Calculated properties

orthorhombic GdZnInSe3 [Cmcm]
functional: r2SCAN+rVV10
theoretical bandgap energy: 1.74 eV

tetragonal Sr2PdAu4Ga3 [P-4m2]
functional: r2SCAN
dNN(Au–Ga): 2.53 Å
dNN(Pd–Au): 2.70 Å
dNN(Sr–Au): 3.34 Å

triclinic CuPO3F [P-1]
functional: r2SCAN
slope of Eg versus pressure: 37.9 meV/GPa
theoretical dE_g/d ln V: -0.94 eV
theoretical direct-gap volume deformation potential aV: -0.93 eV
volume dependence of the magnetic moment, ∂ln m/∂ln V: -0.03
hydrostatic bulk modulus: 24.9 GPa

tetragonal Cs4Na4PoTe3 [I4mm]
functional: PBEsol
longitudinal wave velocity of the polycrystalline aggregate: 2.475 km s⁻¹
polycrystalline transverse sound velocity: 1.336 km s⁻¹
θD from elastic constants: 130.1 K